Compound  Symmetry  Functional  Result
La3Cu2Sn7  Cmmm  r2SCAN  mean atomic volume 26 Å^3/atom
Fe$_{2}$SbI$_{8}$  Cm  r2SCAN+U+rVV10  energy above the convex hull 82 meV atom⁻¹; ρ$_{calc}$ 4.72 g/cc; formation energy with SOC -0.274 eV/atom